With PBEsol, we obtain for CoAuNi [I4mm] a lowest zone-center optical phonon frequency (negative if imaginary) of 113.7 cm-1.